Calculated properties

Q: What does r²SCAN+rVV10 give for SnAl4Se7 in Pc?
A: The modulus of elasticity in shear is 17.7 GPa, the E-modulus is 44.9 GPa, the Poisson's ratio ν is 0.27, the ρ is 4.08 g/cc, the bulk modulus is 32.3 GPa and the A^U is 0.74.

Task: estimate the r²SCAN+rVV10 result for Ca(N3)2·2H2O in P2_1/c (remark: without LO-TO splitting).
Answer: top zone-centre optical mode 3357 cm⁻¹

Task: estimate the r2SCAN meta-GGA result for CuIrO3 in P21212.
Answer: calculated electronic band gap 0.0 eV

Task: estimate the r2SCAN meta-GGA result for ZnZr2 in I4/mcm.
Answer: CIE 1976 lightness 82, CIE 1976 a* coordinate -1, b* value 2 and C* 2

Q: What does r2SCAN meta-GGA give for CuSc3N in Imma?
A: The elastic constant C11 is 203 GPa, the elastic constant C12 is 77.8 GPa, the elastic constant C13 is 63.8 GPa, the elastic constant C22 is 193 GPa, the elastic constant C23 is 78.3 GPa and the elastic constant C33 is 219 GPa.

Q: What does MACE-MPA-0 (machine-learned potential) give for Pt5ScAs in P4/mmm?
A: The ΔEf is -0.8 eV atom⁻¹.

Q: What does PET-OMat-S (machine-learned potential) give for KSrP in R-3m?
A: The min. optical phonon freq. at Γ (imag. as negative) is 81.29 cm⁻¹, the directionally averaged lattice thermal conductivity κL at 300 K is 1.541 W/m-K, the κL perpendicular to c at 300 K is 1.319 W/m-K, the c-axis phonon thermal conductivity κph at T = 300 K is 1.985 W/m-K and the average κL at 300 K (isotopically pure) is 1.544 W/m-K.

Q: What does r²SCAN + SOC give for Ga3MnCa2 in P6_3/mmc?
A: The magnetic anisotropy constant K is 0.11 MJ/m³ and the magnetic anisotropy energy (MAE) is 0.083 meV per magnetic atom.

Task: estimate the r²SCAN+rVV10 result for Rb2P2S6 in Immm.
Answer: Rb phonon band center 69 cm⁻¹, P phonon band center 403 cm⁻¹ and S phonon band center 231 cm⁻¹

Task: estimate the HSE06 hybrid DFT result for C12H8Eu2N4O14 in C2/c.
Answer: calculated smallest valence-to-conduction band separation at the same k-point 2.63 eV

Task: estimate the DD-r²SCANH with spin-orbit coupling result for GaBa2SbO6 in Fm-3m.
Answer: calculated electronic band gap 3.0 eV

Task: estimate the r2SCAN meta-GGA result for SmZn5 in P6/mmm.
Answer: Drude plasma energy 4.8 eV, RMS Fermi speed 0.71 ×10⁶ m/s, density of states at the Fermi level for both spins 0.30 per eV per atom, electron–phonon coupling constant λ 0.46, λtr 0.46 and energy below which phonons contribute 50% of the transport coupling constant λtr 11 meV

Task: estimate the r2SCAN meta-GGA result for Zn2InGaO5 in P63/mmc (at 300 K).
Answer: κph 23 W/m-K, phonon thermal conductivity of the isotopically pure crystal 24 W/m-K, phonon thermal conductivity κph in grains of size 100 nm 11 W/m-K, lattice thermal diffusivity 8.4 mm²/s, constant-volume heat capacity 2.77 MJ/(m³ K) and anharmonic linewidth/frequency (heat-capacity-weighted, %) 1.3

Q: What does vdW-DF2 give for inverse spinel Fe2CoO4 in Imma (remark: in the model cell's axes, which needn't be the real crystal's)?
A: The second-order elastic constant C11 is 238 GPa, the second-order elastic constant C12 is 106 GPa, the second-order elastic constant C13 is 126 GPa, the second-order elastic constant C33 is 222 GPa, the second-order elastic constant C44 is 60.7 GPa and the second-order elastic constant C66 is 43.2 GPa.

Q: What does r2SCAN meta-GGA give for CuAsF7 in Imma?
A: The ΔEf is -2.1 eV atom⁻¹.

Task: estimate the BLYP result for TbMnO3 in Pnma (remark: in its own antiferromagnetic order; 4f moments left out).
Answer: net magnetic moment μ 0.0 μ_B/atom

Q: What does r2SCAN meta-GGA give for Sr2CuP2O8 in C2/m (600 K)?
A: The κL ∥ a (within one 100 nm grain) is 1.5 W/m-K, the lattice contribution to the thermal conductivity along b within one grain of size 100 nm is 1.9 W/m-K and the intragrain lattice thermal conductivity along c for a grain size of 100 nm is 1.2 W/m-K.

Task: estimate the r2SCAN meta-GGA result for CuPd5Ca6 in Immm.
Answer: CIE 1976 lightness 86, CIE 1976 a* coordinate 1, b* value 15 and C* 15

Task: estimate the r2SCAN meta-GGA result for Sn2Rh3 in P-3m1.
Answer: calculated Eg^SOC 0.00 eV

Task: estimate the r²SCAN+rVV10 result for 18R-SnSe2.
Answer: net magnetic moment μ 0.0 μ_B/atom

Task: estimate the r²SCAN+rVV10 result for ScCaKCl6 in P-31c.
Answer: electric field gradient (EFG) Vzz at potassium nuclei -0.104 ×10²¹ V/m², (Vxx − Vyy)/Vzz at the K site 0.00, K NQCC (absolute value) 0.152 MHz, highest K NQR frequency 0.076 MHz, electric field gradient (EFG) Vzz at calcium nuclei 0.82 ×10²¹ V/m² and (Vxx − Vyy)/Vzz at the Ca site 0.00

Task: estimate the r2SCAN meta-GGA result for PdNi2MnN in P4/mmm.
Answer: DOS(EF) 0.57 per eV per atom

Q: What does DFT (PBEsol) give for Li2SrSnTe2Se2 in Fmm2 (remark: doubtful)?
A: The mean electronic dielectric constant ε∞ is 7.699 and the polarization-averaged long-wavelength refractive index is 2.775.

Q: What does r²SCAN+rVV10 give for Cs2ThS4H2 in P-1?
A: The electron effective mass me* (3° off the b-axis) is 0.56 mₑ, the electron mass 2° off the a-axis is 0.68 mₑ and the electron effective mass perpendicular to the ab plane is 16 mₑ.